BaGaGeH (P3m1)
functional: r²SCAN
electronic contribution to the dielectric constant: 15.5
ionic contribution to the dielectric constant: 5.74
RI: 3.94
refractive index anisotropy (Δn): 0.958
electronic zero-frequency reflectivity R(0): 0.355
electronic dipole polarizability: 16.8 Å³ per formula unit